{"formula": "CdBeS2", "sg": "Pna21", "case": "In_Cd, optimal growth conditions for forming the defect", "xc": "r2SCAN with HSE06 band edges", "formation energy (charge +1, Fermi level at VBM) [eV]": -1.73, "formation energy (charge -1, Fermi level at VBM) [eV]": 4.17}
{"formula": "barite (BaSO4)", "case": "N_O, 4c position, (x, y, z) = (0.41, 0.25, 0.89), growth chemical potentials minimizing the defect's E_form", "xc": "r2SCAN with HSE06 band edges", "formation energy (charge +2, Fermi level at VBM) [eV]": 0.64, "formation energy (charge +1, Fermi level at VBM) [eV]": 1.77, "formation energy (charge 0, Fermi level at VBM) [eV]": 3.49, "formation energy (charge -1, Fermi level at VBM) [eV]": 6.46}
{"formula": "4H-SiC", "case": "Cr_Si, 2b site (1/3, 2/3, 0.25), under the growth conditions most favorable for the defect", "xc": "r2SCAN with HSE06 band edges", "formation energy (charge +2, Fermi level at VBM) [eV]": 1.24, "formation energy (charge +1, Fermi level at VBM) [eV]": 1.33, "formation energy (charge 0, Fermi level at VBM) [eV]": 1.84, "formation energy (charge -1, Fermi level at VBM) [eV]": 4.52, "formation energy (charge -2, Fermi level at VBM) [eV]": 7.78, "formation energy (charge -3, Fermi level at VBM) [eV]": 11.69}
{"formula": "HgCd3Te4", "sg": "I-42m", "case": "H_i, optimal growth conditions for forming the defect", "xc": "r2SCAN+rVV10 with HSE06 band edges", "formation energy (charge +1, Fermi level at VBM) [eV]": 1.12, "formation energy (charge -1, Fermi level at VBM) [eV]": 3.20}